DFT-PBEsol predicts that SrMgSe4 (space group I222) has a cell volume (12 atoms) of 297.7 Å³. DFT-r2SCAN predicts that cubic strontium titanate (space group Pm-3m) has a cell volume of 59.93 Å³ and a number of atoms in the cell of 5.